Simulation summary

formula & space group & method & result \\
\hline
Co2NiSn & P4/mmm & HSEsol & unit cell volume 51.84 Å³; number of formula units Z 1 \\
YCuZr$_{2}$O$_{6}$ (yttrium copper zirconium oxide) & R$\bar{3}$m, #166 & r2SCAN & unit cell volume (hexagonal axes, 30 atoms) 387.9 Å³ \\
intermetallic Sc$_{4}$RhNi$_{2}$Ga & R$\bar{3}$m, #166 & r2SCAN & unit cell volume (hexagonal axes, 24 atoms) 402.3 Å³ \\
CSi$_{3}$ & Cm, #8 & PET-MAD-S 1.6 (machine-learned potential) & unit cell volume (Z = 4) 229.4 Å³ \\
stannite-type copper cadmium tin selenide & - & r2SCAN & unit cell volume 393.3 Å³; number of atoms in the cell 16 \\
PdNi$_{3}$Ge$_{4}$ (palladium nickel germanide) & Pm, #6 & PBEsol & unit cell volume (Z = 1) 110.6 Å³ \\
Ti$_{2}$TaNbGe$_{2}$ (titanium tantalum niobium germanide) & P$\bar{4}$m2, #115 & HSE06 & unit cell volume 101.1 Å³; number of formula units Z 1 \\
intermetallic Ca$_{2}$Cu & Pnma, #62 & PBE+D3(BJ) & unit cell volume 356.5 Å³; number of atoms in the cell 12 \\
intermetallic Fe$_{2}$PdCu & I4/mmm, #139 & r2SCAN & unit cell volume (Z = 2) 102.4 Å³ \\
boron monophosphide & P6$_{3}$mc, #186 & r2SCAN+rVV10 & unit cell volume (8 atoms) 92.96 Å³ \\
MgBON & Pca21 & HSE06 & unit cell volume 132.8 Å³; number of formula units Z 4 \\
dimercury oxide & Cmcm, #63 & PBEsol & unit cell volume 234.8 Å³; number of formula units Z 4; volume per atom 19.57 Å³ \\
Sc6Zn2CO & Fm-3m & MS0 & unit cell volume 702.4 Å³; number of atoms in the cell 40 \\
Ti$_{2}$BC & Amm2, #38 & rev-vdW-DF2 & unit cell volume 78.50 Å³; number of atoms in the cell 8 \\
BeAl2SiN4 & Pc & HSE06 & unit cell volume 148.8 Å³; number of formula units Z 2 \\
CrRh$_{2}$S$_{4}$ (chromium rhodium sulfide) & Fd$\bar{3}$m, #227 & PET-OMat-S (machine-learned potential) & unit cell volume (Z = 8) 1005 Å³ \\
AlB3P4 & Pmm2 & GFN1-xTB (tight binding) & unit cell volume (Z = 2) 296.3 Å³ \\
intermetallic Ni$_{3}$Ru$_{2}$Pt$_{4}$ & C2/m, #12 & r2SCAN & unit cell volume 242.6 Å³; number of atoms in the cell 18 \\
barium dioxide & I4$_{1}$/amd, #141 & PBEsol & unit cell volume 285.0 Å³; number of formula units Z 4; volume per atom 23.75 Å³ \\
Sr$_{2}$BiSbO$_{6}$ & R$\bar{3}$, #148 & PBEsol & unit cell volume (hexagonal axes, Z = 3) 441.7 Å³ \\
KLuMnWO6 & P21 & r2SCAN+U & unit cell volume 248.6 Å³; number of formula units Z 2 \\
intermetallic LiZr$_{3}$ & P6$_{3}$/mmc, #194 & SG4 & unit cell volume (8 atoms) 164.8 Å³ \\
InAlSSe & Pm, #6 & vdW-DF-cx & unit cell volume 207.5 Å³; number of formula units Z 2; volume per atom 25.94 Å³ \\
AgSbO$_{2}$(OH)$_{2}$ & C2/m, #12 & rev-vdW-DF2 & unit cell volume (16 atoms) 191.5 Å³; volume per atom 11.97 Å³ \\
intermetallic TiPt$_{2}$Al & P4/mmm, #123 & PBEsol & unit cell volume (Z = 1) 58.26 Å³; volume per atom 14.56 Å³ \\
CaGaSiH & P3m1 & r2SCAN & unit cell volume (4 atoms) 68.26 Å³ \\
intermetallic Ta$_{6}$V$_{7}$ & R$\bar{3}$m, #166 & PET-OMat-S (machine-learned potential) & unit cell volume (hexagonal axes) 614.7 Å³; number of formula units Z 3 \\
BaNi$_{2}$As$_{2}$ (barium nickel arsenide) & C2/m, #12 & r2SCAN & unit cell volume 201.2 Å³; number of atoms in the cell 10 \\
thorium ditelluride & P$\bar{3}$m1, #164 & r2SCAN+U+rVV10 & unit cell volume (Z = 1) 120.1 Å³; volume per atom 40.02 Å³ \\
LiBiTe$_{2}$ (lithium bismuth telluride) & R$\bar{3}$m, #166 & HSE06 & unit cell volume (hexagonal axes, Z = 3) 351.8 Å³; volume per atom 29.32 Å³ \\
NaMgBO3 & P213 & r2SCAN & unit cell volume 270.5 Å³; number of atoms in the cell 24; volume per atom 11.27 Å³ \\
SnGeBi$_{2}$Sb$_{2}$Te$_{8}$ & C2/m, #12 & PBEsol & unit cell volume 852.9 Å³; number of formula units Z 2 \\